DFT results

| formula | symmetry | case | method | remark | highest optical phonon frequency at Γ [cm-1] |
|---|---|---|---|---|---|
| cubic CrTe₂ | Pa-3, no. 205 | - | SevenNet-l3i5 (machine-learned potential) | without LO-TO splitting | 225 |
| monoclinic GePb₂Te₃ | C2/m, no. 12 | using the GeSn₂Te₃ cell parameters | PET-OMat-S (machine-learned potential) | without LO-TO splitting | 144 |
| monoclinic Bi₂O₂Se | C2/c, no. 15 | - | r²SCAN+rVV10 | without LO-TO splitting | 489 |
| ScInAl2N4 | C2/m | -0.8% biaxial strain in the (100) plane | r2SCAN | without LO-TO splitting | 686 |
| cubic RuPdSi | F-43m, no. 216 | - | PET-OMat-S (machine-learned potential) | without LO-TO splitting | 357 |
| orthorhombic Sr₄In₂Ag₆Sn₃Ge₅ | Fmm2, no. 42 | - | PET-MAD-S 1.6 (machine-learned potential) | without LO-TO splitting | 215 |
| In4AlGaP2As4 | Cm | -0.75% biaxial strain in the (001) plane | r2SCAN | without LO-TO splitting | 361 |
| monoclinic Hg₆S₂Te₃Se | Cm, no. 8 | - | PBEsol | without LO-TO splitting | 243 |